Calculated properties

r2SCAN meta-GGA predicts that wurtzite GaP has a volume of the unit cell of 82.22 Å³, a number of atoms in the cell of 4 and a volume per atom of 20.56 Å³.
r2SCAN+rVV10 gives PdTeBr$_{2}$ (P$\bar{1}$) a volume of the unit cell (8 atoms) of 214.6 Å³.